Computed values

rhenium dioxide trifluoride in P2_1/c, #14, (100) surface plane, F termination above O, from the bulk band edges / HSE06 / surface ionization energy 10.34 eV
GdTlSe2 (gadolinium thallium selenide) in R-3m, #166, (11-20) surface plane, slab thickness = 6.2 Å / PBEsol / surface ionization energy 4.11 eV
AgZnScF6 (silver zinc scandium fluoride) in P-31c, #163, (10-12) surface plane, 2 F termination above 2 F and ZnSc / r²SCAN / outer atoms move out from slab middle (F) -0.08 Å
Cu2HOCl in P4mm / r2SCAN+D3(BJ) (remark: doubtful) / lowest optical phonon at the zone centre (negative if imaginary) -42.56 cm⁻¹
bismuth telluride in Pnma, #62, (100) surface plane / r2SCAN+rVV10 / surface energy 0.20 J/m²
AgZn2GaS4 (silver zinc gallium sulfide) in I-42m, #121 / r²SCAN / distance to the next valence band 0.00 eV
Ba2Hf7O16 in R-3, neutral Ba vacancy, Ba-rich / r²SCAN / change of net moment 0.0 μB
Sr3Ca5Mn8O24 (strontium calcium manganese oxide) in Pmc2_1, #26 / r²SCAN / density 5.09 g/cm³ / energy above competing phases 24 meV/atom / cohesive energy 5.35 eV/atom
Ag3AlSe3 (silver aluminum selenide) in P2_1/c, #14 / r2SCAN+rVV10 / energy above hull 34 meV/atom / cohesive energy 3.48 eV/atom / density 6.06 g/cm³
BaPd3Sn2 in P6mm / r²SCAN / states at the Fermi level 0.40 per eV per atom
iron oxyfluoride in Pmc2_1, #26 / r2SCAN+U / nearest neighbours (Fe–O) 1.88 Å / nearest neighbours (Fe–F) 2.10 Å
intermetallic Fe4Pd5Pt4 in I4/m, #87 / r²SCAN / elastic constant (C11) 272 GPa / elastic constant (C12) 169 GPa / elastic constant (C13) 172 GPa / elastic constant (C33) 268 GPa / elastic constant (C44) 96.7 GPa / elastic constant (C66) 91.6 GPa
VZn8Si7Sb16 in I-4, #82, non-spin-polarized / HSEsol / density 5.26 g/cm³
MgMn2Pt9 in P4/mmm / r²SCAN / states at the Fermi level per eV per atom of its element (Mn 3d) 0.27 / states at the Fermi level per eV per atom of its element (Pt 5d) 0.80
Ca5Ge3O11 in P-1, #2 / r²SCAN / mean Bader charge (Ca) 1.62 e / mean Bader charge (Ge) 2.40 e / mean Bader charge (O) -1.39 e
HfS1.744O0.256 in P-3m1, random alloy / HSE06 / theoretical band gap 2.15 eV
ZnCrSnS4 in Imma / r²SCAN / site moments (Cr) 2.80 μB / site moments (Sn) -0.07 μB
intermetallic NiBe3 in I4/mmm, #139, (112) surface plane / r²SCAN / adsorption energy of whole H2O in r2SCAN -0.56 eV
spinel zinc silicate / r²SCAN / highest zone-centre vibration of the computed cell 829.4 cm⁻¹
barium hexafluorotitanate in R-3m, #166, oxygen-on-fluorine substitution (O_F) / r2SCAN with HSE06 band edges / transition level below conduction band (+3/+2) 6.44 eV / transition level above valence band (+2/+1) 1.41 eV / transition level below conduction band (+2/+1) 5.30 eV / transition level above valence band (+1/0) 1.84 eV / transition level below conduction band (+1/0) 4.87 eV
ordered Ge0.25Si0.75 in R-3, #148, +0.5% isotropic strain within the (0001) plane / LDA / density of states within about 0.2 eV of the Fermi level 0.121 states/eV per atom
intermetallic Ca2Au15Bi2 in R-3m, #166 / r²SCAN / permittivity at 633 nm (ε1) -11 / permittivity at 633 nm (ε2) 15
P21/c SrNb2O6(010) on Cc Cu2SiSe3(010) / r2SCAN+rVV10 with HSE06 band edges / valence offset (film less substrate) -3.04 eV / conduction offset (film less substrate) 0.0608 eV
Bi2TeSe2 in C2/m / BEEF-vdW / formation energy -0.36 eV per atom [experiment: Bi2TeSe2 (R-3m): formation enthalpy -128 kJ/mol]
lead zirconate in R-3, #148, temperature: 300 K / r2SCAN+rVV10 / frequency below which heat is carried in 100 nm grains (50%) 51 cm-1 / frequency below which heat is carried in 100 nm grains (90%) 249 cm-1
intermetallic TiHg2Cd in P4/mmm, #123 / r²SCAN / site moments (Ti) 1.28 μB
NiH2P2O6·6H2O in P2_1/c, #14 / r2SCAN+U+rVV10 / magnetisation 0.093 T
gadolinium metaborate in P-6c2, #188 / r²SCAN / net magnetic moment 0.00 μB per atom
cesium permanganate in Pnma, #62 / r²SCAN / rms displacement along one axis at 298 K (Cs) 0.170 Å / rms displacement along one axis at 298 K (Mn) 0.167 Å / rms displacement along one axis at 298 K (O) 0.215 Å
europium selenide in Pm-3m, #221 / r2SCAN+rVV10 / interband ε2 (3 eV) 5.5 / interband ε2 (5 eV) 9.8
aluminum thiophosphate in I222, #23, temperature: 300 K / r2SCAN+rVV10 / lattice thermal conductivity within one 100 nm grain (a) 15 W/(m K) / lattice thermal conductivity within one 100 nm grain (b) 0.59 W/(m K) / lattice thermal conductivity within one 100 nm grain (c) 0.81 W/(m K)
Ba2CaTeO6 in Fm-3m, #225, temperature: 600 K / r²SCAN / frequency below which heat is carried (50%) 79 cm-1 / frequency below which heat is carried (90%) 291 cm-1